Calculated properties

Task: estimate the PET-OMat-S (machine-learned potential) result for TiVO4 (Pmn21).
Answer: volume of the unit cell 201.0 Å³ and number of formula units Z 2

Task: estimate the PET-MAD-S 1.6 (machine-learned potential) result for KBC (P63/mmc).
Answer: volume of the unit cell 68.42 Å³ and number of atoms in the cell 6

Q: What does DFT (PBEsol) give for tetragonal GeBiSbS₄ (I-4m2, No. 119)?
A: The volume of the unit cell is 322.5 Å³ and the number of formula units Z is 2.

Q: What does r2SCAN+rVV10 give for cubic K₂SiCl₆ (Fm-3m, No. 225)?
A: The volume of the unit cell is 866.5 Å³ and the number of atoms in the cell is 36.

Q: What does r2SCAN+rVV10 give for Fe(OH)3 (Pm)?
A: The volume of the unit cell is 53.62 Å³ and the number of formula units Z is 1.

Q: What does hybrid DFT (HSE06) give for Mg3CdTe4 (P-4m2)?
A: The volume of the unit cell is 273.8 Å³ and the number of atoms in the cell is 8.

Q: What does DFT (PBEsol) give for tetragonal intermetallic Ag₈Al (I4/mmm, No. 139)?
A: The volume of the unit cell (18 atoms) is 296.4 Å³ and the volume per atom is 16.46 Å³.

Task: estimate the r2SCAN+rVV10 result for tetragonal lead silicide (Pb₃Si₅) (I-42m, No. 121).
Answer: volume of the unit cell 432.3 Å³, number of formula units Z 2 and volume per atom 27.02 Å³

Q: What does DFT (r2SCAN) give for monoclinic intermetallic Y₆Fe₃Ni (Cm, No. 8)?
A: The volume of the unit cell (Z = 2) is 476.8 Å³ and the volume per atom is 23.84 Å³.

Task: estimate the DFT (PBEsol) result for hexagonal titanium gallium aluminum carbide (Ti₄GaAlC₂) (P-6m2, No. 187).
Answer: volume of the unit cell 107.9 Å³, number of formula units Z 1 and volume per atom 13.49 Å³

Q: What does r2SCAN+rVV10 give for tetragonal Ni₂BaP₄?
A: The volume of the unit cell is 243.2 Å³, the number of formula units Z is 2 and the volume per atom is 17.37 Å³.

Task: estimate the DFT (r2SCAN) result for cubic niobium rhenium telluride (NbReTe) (F-43m, No. 216).
Answer: volume of the unit cell (Z = 4) 242.4 Å³

Task: estimate the DFT (PBE) result for rhombohedral yttrium chromium arsenide (YCrAs₂) (R-3m, No. 166).
Answer: volume of the unit cell (hexagonal axes, Z = 3) 241.3 Å³ and volume per atom 20.11 Å³

Task: estimate the hybrid DFT (HSE06) result for orthorhombic intermetallic Ti₂Co₂Cu (Immm, No. 71).
Answer: volume of the unit cell 130.2 Å³ and number of atoms in the cell 10

Task: estimate the r2SCAN+rVV10 result for hexagonal lanthanum antimonide (LaSb) (P6₃/mmc, No. 194).
Answer: volume of the unit cell 171.6 Å³ and number of formula units Z 2

Q: What does r2SCAN+rVV10 give for orthorhombic Pb₂Sb₂O₄ICl (Amm2, No. 38)?
A: The volume of the unit cell is 406.0 Å³ and the number of formula units Z is 2.